DFT results

AgNCO in Pm (ordering with Pm symmetry, 0% of pairs unlike) was studied in SevenNet-l3i5 (machine-learned potential) (remark: doubtful: it includes the strain energy of another functional's geometry), where its energy per atom referenced to the P21/m atomic arrangement equals 238.2 meV/atom.